CuIrSiS4 [Imma], at 600 kelvin; r²SCAN; frequency ω at which the normalized cumulative κ_L of 100 nm grains reaches 50% 74 1/cm; frequency ω at which the normalized cumulative κ_L of 100 nm grains reaches 90% 192 1/cm
CeRuH6 [R-3m]; HSE; calculated lowest direct bandgap 1.62 eV; calculated band gap including spin-orbit coupling 1.56 eV
NbON [C2/m]; r²SCAN; enthalpy of formation -1.91 eV per atom
BaBi2O4 [C2/m]; r2SCAN+rVV10; C11 50.7 GPa; C12 18.5 GPa; C13 16.1 GPa; C22 124 GPa; C23 14.4 GPa; C33 34.4 GPa
KGeBr3 [Pnma], interstitial H; r2SCAN, against HSE06's band edges; donor level below the CBM 1.32 eV; acceptor level above the VBM 0.30 eV; ionisation energy of the defect's deepest level with respect to the closer band edge 0.30 eV; formation energy of interstitial H⁺ with the Fermi level at the valence band maximum 0.69 eV
BaIr4Se8 [C2/m]; r²SCAN; average Ba Bader charge 1.45 e; average Ir Bader charge 0.26 e; average Se Bader charge -0.31 e
Pb2OSe [P4/nmm]; r²SCAN; enthalpy of formation -0.79 eV per atom
SrH2Cl2 [C2/m]; r2SCAN+rVV10; absolute value of the nuclear quadrupole coupling constant of hydrogen 0.224 MHz; maximum hydrogen nuclear quadrupole resonance (NQR) frequency 0.169 MHz; V_zz(Cl) -1.73 ×10²¹ V/m²; asymmetry parameter of the electric field gradient at Cl 0.02; absolute value of the nuclear quadrupole coupling constant of chlorine 3.42 MHz; maximum chlorine nuclear quadrupole resonance (NQR) frequency 1.71 MHz
Ca2TiSnSi2O10 [P-1]; r²SCAN; C45 21.0 GPa; C46 9.5 GPa; C56 14.6 GPa
GeSb4S7 [P2_1/m], S-on-Ge antisite (SGe); r2SCAN+rVV10 with HSE06 band edges (remark: further charges may be stable); (2+/0) CTL above the VBM 0.26 eV; (2+/0) CTL below the CBM 1.37 eV
BiCuS2 (100) on a Bi2Ti4O11 (100) substrate; r2SCAN+rVV10 with HSE06 band edges; valence band offset of the film with respect to the substrate 2.22 eV
Ge4TeSe3 [Pmn2_1], (100) surface plane, top layer Ge2TeSe, then Ge2Se2, from the bulk band edges; HSE; surface ionization energy 4.66 eV
BN [F-43m], Mg on B's site next to S on N's site; HSE; (1+/0) CTL above the VBM 0.29 eV; donor ionization energy (1+/0) 5.50 eV
Mg3Pd4P [P4/nmm], (001) surface plane; r²SCAN; vacuum work function 5.32 eV
Sc4AuGaC2 [P-6m2]; r²SCAN; 400–700 nm absorption cross section per volume of a sphere in water in the small-particle limit 18 μm²/μm³; 700–1350 nm absorption cross section per volume of a sphere in water in the small-particle limit 7.3 μm²/μm³
WSe2 on ZrSe2; r2SCAN+rVV10; E_b 15.6 meV/Å²; interlayer spacing 3.51 angstrom; interface dipole Δ -0.101 eV
AgMgCl4 [P2_1/c]; r2SCAN+rVV10 shifted to the HSE06 gap; calculated excess of the optical onset over the energy gap 0.07 eV; lowest photon energy with direct absorption coefficient α_dir ≥ 10 μm⁻¹ 1.56 eV; direct absorption coefficient at 589 nm 19 per μm; theoretical maximum power conversion efficiency of a 0.5 μm thick solar cell from direct absorption 29.2 %
YMgSi3 [Cmcm]; r²SCAN; calculated E_g 0.00 eV
Cs5SiAs3 [Pnma]; HSE; calculated lowest direct bandgap 1.53 eV; calculated band gap including spin-orbit coupling 1.34 eV
Sr2CuZn6Al [R-3m]; r²SCAN; V_zz(Al) 0.31 ×10²¹ V/m²; asymmetry parameter of the electric field gradient at Al 0.00; absolute value of the nuclear quadrupole coupling constant of aluminum 1.09 MHz; maximum aluminum nuclear quadrupole resonance (NQR) frequency 0.328 MHz
Ta14NbRh [Cmmm]; r²SCAN; V_zz(Nb) 8.57 ×10²¹ V/m²; asymmetry parameter of the electric field gradient at Nb 0.36; absolute value of the nuclear quadrupole coupling constant of niobium 66.3 MHz; maximum niobium nuclear quadrupole resonance (NQR) frequency 10.9 MHz; V_zz(Rh) 1.78 ×10²¹ V/m²; asymmetry parameter of the electric field gradient at Rh 0.53
RbKLaYO4 [P2/m]; SCAN (remark: doubtful: it includes the strain energy of another functional's geometry); enthalpy of formation -2.99 eV per atom
K2SeBr6 [Fm-3m]; r2SCAN+rVV10; V_zz(K) 0.00 ×10²¹ V/m²; V_zz(Se) 0.00 ×10²¹ V/m²; V_zz(Br) 46.3 ×10²¹ V/m²; asymmetry parameter of the electric field gradient at Br 0.00; absolute value of the nuclear quadrupole coupling constant of bromine 346 MHz; maximum bromine nuclear quadrupole resonance (NQR) frequency 173 MHz
LiBaUSe3 [P2_1/m]; r2SCAN+rVV10; V_zz(Li) 0.04 ×10²¹ V/m²; asymmetry parameter of the electric field gradient at Li 0.24; absolute value of the nuclear quadrupole coupling constant of lithium 0.042 MHz; maximum lithium nuclear quadrupole resonance (NQR) frequency 0.021 MHz; V_zz(Ba) 2.36 ×10²¹ V/m²; asymmetry parameter of the electric field gradient at Ba 0.54